Q: What does r²SCAN give for Sc₃PtAuIn₃ intermetallic in P6̄, No. 174?
A: The ε_2^inter(0.5 eV) is 39, the ε_2^inter(0.75 eV) is 45, the ε_2^inter(1 eV) is 46, the ε_2^inter(1.25 eV) is 36, the ε_2^inter(1.5 eV) is 27 and the ε_2^inter(2 eV) is 19.

Task: estimate the r²SCAN+rVV10 result for cubic sodium oxide (110) deposited on orthorhombic LaOS(201).
Answer: work of separation 0.99 J m⁻², shortest interatomic distance across the interface 2.20 angstrom and interfacial dipole -0.61 eV

Task: estimate the r²SCAN+rVV10 result for cubic niobium-tin(100) deposited on cubic barium selenide (100) (remark: this method failed a lab check: work of separation).
Answer: work of separation 1.02 J m⁻²

Q: What does r²SCAN give for a (001)-oriented surface of hafnium vanadium arsenide HfVAs in I4/mmm, No. 139?
A: The r²SCAN adsorption energy E_ads of molecularly adsorbed CH₄ is -0.19 eV.